DFT results

Formula & Symmetry & Method & Result \\
\hline
V6MnFe5 & Immm, #71 & DFT (r2SCAN) & ρλ along the worst axis 11.0 ×10⁻¹⁶ Ω m²; current spin polarization 56 % \\
TiV2Sb & Ama2 & DFT (r2SCAN) & ρλ along the worst axis 20.5 ×10⁻¹⁶ Ω m² \\
RhIrPt & P3m1, #156 & DFT (r2SCAN) & ρλ along the worst axis 5.65 ×10⁻¹⁶ Ω m² \\
ScFePt2 & P4/mmm, #123 & DFT (r2SCAN) & ρλ along the worst axis 32.3 ×10⁻¹⁶ Ω m² \\
Sc8NiSn2 & C2/m, #12 & DFT (r2SCAN) & ρλ along the worst axis 33.6 ×10⁻¹⁶ Ω m²; current spin polarization -16 % \\
Sr2Cu6Al3 & R-3c, #167 & DFT (r2SCAN) & ρλ along the worst axis 31.2 ×10⁻¹⁶ Ω m² \\
MgTiNi2Sn2 & R3m, #160 & DFT (r2SCAN) & ρλ along the worst axis 29.2 ×10⁻¹⁶ Ω m² \\
U2W2C3 & C2/m, #12 & DFT (r2SCAN) & ρλ along the worst axis 32.9 ×10⁻¹⁶ Ω m² \\
Ir2PtGe4 & C2/m & DFT (r2SCAN) & ρλ along the worst axis 44.2 ×10⁻¹⁶ Ω m² \\
Ba2HgF8 & Immm, #71 & DFT (r2SCAN) & ρλ along the worst axis 671 ×10⁻¹⁶ Ω m²; current spin polarization 80 % \\
V2NiPt3 & Cmmm & DFT (r2SCAN) & ρλ along the worst axis 17.6 ×10⁻¹⁶ Ω m² \\
La2Pd2Pt4P & I4/mmm & DFT (r2SCAN) & ρλ along the worst axis 51.7 ×10⁻¹⁶ Ω m² \\
Zr2CO & C2/c, #15 & DFT (r2SCAN) & ρλ along the worst axis 27.0 ×10⁻¹⁶ Ω m² \\
ScRu6P4 & P-6m2, #187 & DFT (r2SCAN) & ρλ along the worst axis 43.7 ×10⁻¹⁶ Ω m² \\
Mg2Ru5B4 & Pbam, #55 & DFT (r2SCAN) & ρλ along the worst axis 31.4 ×10⁻¹⁶ Ω m² \\
Sr2Pd2Ga3 & C2/m, #12 & DFT (r2SCAN) & ρλ along the worst axis 28.2 ×10⁻¹⁶ Ω m² \\
LaY4Au5 & P4/mmm, #123 & DFT (r2SCAN) & ρλ along the worst axis 26.4 ×10⁻¹⁶ Ω m² \\
GdAuZn2 & Cmcm, #63 & DFT (r2SCAN) & ρλ along the worst axis 14.8 ×10⁻¹⁶ Ω m²; current spin polarization -3 % \\
V3Ir5 & Cmmm & DFT (r2SCAN) & ρλ along the worst axis 17.4 ×10⁻¹⁶ Ω m² \\
SrMg6Cu2 & P4/mmm & DFT (r2SCAN) & ρλ along the worst axis 15.3 ×10⁻¹⁶ Ω m² \\
Mg6IrPt2 & P-3m1, #164 & DFT (r2SCAN) & ρλ along the worst axis 15.9 ×10⁻¹⁶ Ω m² \\
La2RuGe & P21/m, #11 & DFT (r2SCAN) & ρλ along the worst axis 33.2 ×10⁻¹⁶ Ω m² \\
Ca3Pd4Si4 & Immm, #71 & DFT (r2SCAN) & ρλ along the worst axis 33.7 ×10⁻¹⁶ Ω m² \\
Zr2Fe2Zn & Immm, #71 & DFT (r2SCAN) & ρλ along the worst axis 21.6 ×10⁻¹⁶ Ω m² \\